Calculated properties

At the DFT (PBEsol) level, CoPd$_{2}$Ni$_{4}$ (R3m, rhombohedral) (remark: another spin order may be lower) shows a net magnetic moment of 4.92 μB/formula unit.

According to r2SCAN+rVV10, VP$_{2}$S$_{6}$ (Fdd2, orthorhombic) has a total spin moment per formula unit of 1.00 μB.

According to r2SCAN+U, inverse spinel NiGa$_{2}$O$_{4}$ (Imma, orthorhombic) has a magnetic moment of 0.00 μB/formula unit.

At the PBEsol+SOC level, CoCrCl6 (R-3) (remark: another spin order may be lower) shows a magnetic moment per formula unit of 0.99 μB.